Crystal	Symmetry	Case	Functional	Remark	Result	measured
W$_2$CrSe$_2$S$_4$	R3m, rhombohedral	-	HSE	-	theoretical band gap 0.1 eV	-
Cu2In2O5	Pna21	-	r2SCAN+U	-	theoretical E$_P$ at the smallest direct gap 0.00 eV; theoretical offset of the absorption edge above E$_g$ 0.63 eV; Δn(589 nm) 0.425; n(589 nm) 2.52	-
Ta$_2$TiTe$_6$	C2/m, monoclinic	-	r2SCAN+rVV10	-	Ti–Te nearest-neighbor distance 2.75 Å; Ta–Te nearest-neighbor distance 2.76 Å	-
VEu$_2$O$_4$	I4/mmm, tetragonal	-	r²SCAN	-	ΔH$_f$ -3.1 eV atom⁻¹	-
amorphous Si46N40H14 at 2.864 g/cm³	-	-	r2SCAN+rVV10	a learned potential made the glass	cell pressure 4.6 GPa	-
Imm2 SrSi6N8(100) on R-3c Fe2O3(10-11)	-	-	r2SCAN+rVV10	-	interfacial work of separation 2.68 J/m²; shortest nearest-neighbor distance across the interface 1.66 Å; interface dipole potential 0.902 eV	-
β-Ga2O3	C2/m	Ge on Ga's site next to Ti on Ga's site	HSE	-	E$_b$ (> 0 is attractive) for Ge$_{Ga}^{+1}$ + Ti$_{Ga}^{+1}$ -> (Ge$_{Ga}$-Ti$_{Ga}$)$^{+2}$ -0.30 eV; E$_b$ (> 0 is attractive) for Ge$_{Ga}^{+1}$ + Ti$_{Ga}^{0}$ -> (Ge$_{Ga}$-Ti$_{Ga}$)$^{+1}$ 0.04 eV	-
GeSi$_4$	I4$_1$/amd, tetragonal	-	GGA-PBEsol	-	average volume per atom 21 Å³/atom	-
tarapacaite (potassium chromate)	-	-	revPBE	it relaxed far from the starting structure	ΔH$_f$ -2.0 eV atom⁻¹	formation enthalpy = -1383 kJ/mol (orthorhombic, 298 K)
BeCdHgSe3	Cm	-	rSCAN	-	ΔH$_f$ -0.6 eV atom⁻¹	-
RhTi2Te4	C2/m	-	r²SCAN	-	tellurium 5p occupation number per atom 4.3; mean energy of the filled tellurium 5p states measured from the Fermi level -3.60 eV	-
Bi$_3$Sn$_3$La$_2$	Pmmm, orthorhombic	-	r2SCAN+rVV10, with independent particles	-	k (film, λ = 193 nm) 2.26; film RI at 193 nm 0.79	-